First-principles data

- Ca7MgV8O16 (space group C2/m): r²SCAN magnetic moment 0.00 μB per formula unit